First-principles data

WC predicts that Al substituting for Ga in In3Ga2N5 in I-4m2 (1 in 10) (remark: doubtful: it includes the strain energy of another functional's geometry) has a substitutional energy of -1.75 eV.